CsSiH2 (C2)
functional: r2SCAN+D4
unit cell volume: 433.4 Å³
number of atoms in the cell: 16
volume per atom: 27.09 Å³

Ca$_{4}$SnTe$_{5}$ (R$\bar{3}$m)
functional: r2SCAN+rVV10
unit cell volume (hexagonal axes): 963.0 Å³
number of atoms in the cell: 30

CePI (C2/m)
functional: r2SCAN+rVV10
unit cell volume (12 atoms): 394.2 Å³

CdZn$_{2}$O$_{3}$ (I$\bar{4}$m2)
functional: PET-OMat-S+D3(BJ) (machine-learned potential)
unit cell volume (12 atoms): 161.8 Å³

AuSn2 (Fm-3m)
functional: GGA-PBEsol
unit cell volume (Z = 4): 297.8 Å³
volume per atom: 24.81 Å³

Ca$_{2}$MgZnGa$_{4}$Al$_{2}$ (C222)
functional: PET-MAD-S 1.6 (machine-learned potential)
unit cell volume: 400.8 Å³
number of formula units Z: 2

TaPd14Cu (P4/mmm)
functional: r2SCAN meta-GGA
unit cell volume (Z = 1): 237.6 Å³
volume per atom: 14.85 Å³

Pd$_{4}$Sb$_{4}$Te$_{3}$Se (R3)
functional: GGA-PBEsol
unit cell volume (hexagonal axes): 816.6 Å³
number of formula units Z: 3